Within LDA, NiAs-type IrSn ((112̄0) biaxial strain, ε = +1.5%) is found to have a near-Fermi-level density of states (DOS, window half-width ≈ 0.2 eV) of 0.389 states/eV per atom, an avg. Fermi velocity vF of 7.845 10⁵ m/s, an energy relative to the unstrained structure of 4.864 meV per atom and an average in-plane stress (σxx + σyy)/2 (tensile > 0) of 2.626 GPa. rhombohedral KPrSSe in R3m was studied in HSE06 (remark: 4f levels left out), where its computed direct band gap equals 3.35 eV. hexagonal SSe₃W₂ in P6̄m2 was studied in r2SCAN and r2SCAN+rVV10, where its high-frequency relative permittivity equals 11.5, its lattice contribution to the permittivity ε_latt equals 0.11, its real part of the refractive index equals 3.40, its birefringence equals 1.299, its below-gap reflectance equals 0.297 and its electronic polarizability equals 22.3 Å³ per formula unit. Within perturbation theory (r2SCAN), NaInS2 in R-3m is found to have an AMSET input high-frequency relative permittivity of 5.4. F_O in monoclinic C₃KN₃O₄ in C2/m (Wyckoff 8j, x = 0.19, y = 0.25, z = 0.69) was studied in HSE06, where its ε(+1/0) − Ev equals 0.51 eV, its Ec − ε(+1/0) equals 1.09 eV, its ε(0/−1) − Ev equals 1.48 eV and its Ec − ε(0/−1) equals 0.12 eV. Within HSE06, Ca on Ga's site next to Si on Ga's site in wurtzite GaN in P63mc is found to have a complex binding energy (Ca_Ga⁰ + Si_Ga⁺¹ ⇌ (Ca_Ga-Si_Ga)⁺¹, positive if bound) of 0.38 eV and a complex binding energy (Ca_Ga⁻¹ + Si_Ga⁺¹ ⇌ (Ca_Ga-Si_Ga)⁰, positive if bound) of 0.66 eV. Within r2SCAN+D3(BJ), monoclinic HfO₈Sn₃ in P2/m is found to have an average volume per atom of 12.1 Å3/atom. Within r2SCAN+U, monoclinic F₅NiSr in C2/c is found to have a mean Sr Bader volume of 16.9 Å³, a mean Ni Bader volume of 7.1 Å³ and a mean F Bader volume of 15.9 Å³. orthorhombic CsKPdS₂ in Imm2 was studied in r2SCAN+rVV10, where its CBM effective mass equals 1.20 m₀. monoclinic Co₂Ge₅Li₃Ni₃ScTi₄ in C2 was studied in r2SCAN+rVV10, where its compression modulus equals 146 GPa. Within r2SCAN+rVV10, monoclinic Bi₆Se₁₃Sr₄ in P2₁/m is found to have a m*h,b of 0.21 m₀, a hole effective mass along a of 0.30 m₀ and a m*h,∥c of 3.6 m₀. V_Te in carlfriesite (CaO₈Te₃) (8f lattice site located at 0.22, 0.09, 0.86) was studied in r2SCAN with HSE06 band edges (remark: further charges may be stable), where its zero-phonon transition energy for electron capture by the q = -3 defect equals 1.87 eV, its relaxation energy for electron capture in charge state -3 equals 0.88 eV, its mean phonon energy ħω for electron capture at q = -3 equals 55 meV, its lower-bound Huang-Rhys factor for capture of an electron by the defect with charge -3 equals 16.0, its classical barrier for electron capture by multiphonon emission at a center of charge -3 equals 0.28 eV and its emission peak energy for radiative electron capture in charge state -3 equals 1.00 eV. Experimentally, unstrained MgSe (rock salt, Fm-3m) has an electronic permittivity of 5.9 and a refractive index of 2.44 (at 589 nm). wurtzite MgSe ((112̄0) biaxial strain, ε = -0.75%) was studied in r2SCAN, where its lowest ω_opt(Γ) (< 0 if imaginary) equals 59.48 cm-1, its average high-frequency dielectric constant equals 4.239 and its n∞ (orientational average) equals 2.059. Within r2SCAN+rVV10 with HSE06 band edges, N_Te in monoclinic Rb₂ScTe₄Y in P2/m (lattice site 2m, (x, y, z) = (0.24, 0, 0.7), growth environment most conducive to this defect) is found to have a defect formation energy at the valence band maximum (q = +1) of 3.32 eV, a defect formation energy at the valence band maximum (q = 0) of 2.81 eV and a defect formation energy at the valence band maximum (q = -1) of 2.85 eV. Within r2SCAN, orthorhombic Cu₂Ti in Cmcm is found to have an axial strain εa (%) at a volume strain of 1% of 0.37, a percent change in lattice parameter b per 1% change in volume of 0.27 and a percentage lattice strain Δc/c at 1% volume dilatation of 0.35. Within HSE06 + SOC, electrons in La2Ti2SiO9 in C2/m is found to have a thermopower S with 1e+18 carriers/cm³ at 600 K of -714 μV/K, a thermopower S with 1e+19 carriers/cm³ at 600 K of -515 μV/K, a thermopower S with 1e+20 carriers/cm³ at 600 K of -315 μV/K and a thermopower S with 1e+21 carriers/cm³ at 600 K of -104 μV/K. Sr3TaO6 in P21/c was studied in r2SCAN, where its density of states at the Fermi level with spin-orbit coupling equals 0.36 per eV per atom. cubic HfZn in Pm3̄m was studied in r2SCAN, where its ε2^inter(3 eV) equals 15 and its ε2^inter(5 eV) equals 7.1. In experiments on O2Ti (I41/amd), the band gap is 3.2 eV (anatase, bulk). anatase O₂Ti in I4₁/amd was studied in PBE0, where its computed bandgap energy equals 4.45 eV. rhombohedral Co₉NbSc₂ in R3̄m was studied in r2SCAN, where its saturation magnetisation μ_0M_s equals 0.91 T and its DOS spin polarization at EF equals -50 %. YHfCu2 in P4/mmm was studied in PBEsol, where its elastic stiffness c13 equals 75.00 GPa, its elastic stiffness c33 equals 164.2 GPa, its elastic stiffness c44 equals 39.81 GPa, its direction-averaged Drude plasma frequency equals 4.155 eV, its basal-plane Drude plasma energy ħω_p equals 4.485 eV and its intraband plasma frequency ωp (E ∥ c) equals 3.400 eV. orthorhombic AuKSe₃Th in Cmcm was studied in r2SCAN+rVV10 shifted to the HSE06 gap, where its refractive index along the a axis at 589 nm equals 2.89, its nb(589 nm) equals 2.63 and its refractive index along the c axis at 589 nm equals 2.87. Within r2SCAN+rVV10, Mg4Bi3 in I-43d is found to have a ħω_p (intraband, unscreened) of 3.18 eV, a position of the lowest plasmon resonance of 13.60 eV, a solar absorptance of an opaque sample of 47 %, a T_lum (film thickness 10 nm) of 19 % and a ⟨ε2^inter⟩ (800–2500 nm) of 20. Holes in Ag2HgSiTeSe3 in Cm was studied in HSE06 + SOC, where its thermopower S with 1e+18 carriers/cm³ at 600 K equals 664 μV/K, its thermopower S with 1e+19 carriers/cm³ at 600 K equals 466 μV/K, its thermopower S with 1e+20 carriers/cm³ at 600 K equals 271 μV/K and its thermopower S with 1e+21 carriers/cm³ at 600 K equals 91 μV/K. rhombohedral C₂MgMnO₆ in R3̄ was studied in r2SCAN+U, where its Pugh ratio (K/G) equals 1.97, its longitudinal speed of sound equals 7.54 km s⁻¹, its transverse sound velocity equals 4.15 km s⁻¹, its mean sound speed equals 4.63 km s⁻¹, its Debye temperature TD equals 644 K and its κ_min equals 1.9 W/m·K. Within DD-RSH-CAM, V_O in rhombohedral O₃Pb₂ in R3̄ is found to have an ε(+2/0) − Ev of 1.45 eV, an Ec − ε(+2/0) of 1.38 eV, an ε(0/−2) − Ev of 2.27 eV and an Ec − ε(0/−2) of 0.56 eV. monoclinic F₇SmZr in P2₁/c was studied in r2SCAN, where its nearest-neighbour Zr–F distance equals 2.01 Å and its nearest-neighbour Sm–F distance equals 2.24 Å. sulvanite-type Cu₃NbTe₄ was studied in r2SCAN and r2SCAN+rVV10 (remark: signs depend on the cell's orientation), where its electro-optic coefficient r41 equals 1.24 pm/V. P_O in rhombohedral O₆Pb₂TiZr in R3m (Wyckoff position 9b at (0.18, 0.82, 0.8), most favourable chemical potential limit for the defect) was studied in r2SCAN with HSE06 band edges (remark: further charges may be stable), where its defect formation energy at the valence band maximum (q = +3) equals 0.29 eV, its defect formation energy at the valence band maximum (q = +2) equals 3.39 eV, its defect formation energy at the valence band maximum (q = +1) equals 5.43 eV, its defect formation energy at the valence band maximum (q = 0) equals 7.87 eV and its defect formation energy at the valence band maximum (q = -1) equals 9.50 eV. Within r2SCAN+U, monoclinic F₅MgU in C2/c is found to have a formation energy relative to the convex hull of 108 meV per atom and a ρ of 5.38 g/cm³. rhombohedral CdSSe₄Zn₄ in R3m was studied in HSE06, where its computed bandgap energy equals 1.88 eV. Sr8PtSi2O14 in C2 was studied in r2SCAN, where its nearest-neighbour Si–O distance equals 1.63 Å, its nearest-neighbour Pt–O distance equals 2.02 Å and its nearest-neighbour Sr–O distance equals 2.41 Å.